Computed values

compound  symmetry  expt.  functional  remark  result
B2 RuAl  -  bulk modulus 208 GPa  PBEsol  -  B_0 221 GPa
CaCl2  Fm-3m, No. 225  -  PBEsol  without LO-TO splitting  highest Γ-point phonon frequency 195 cm^-1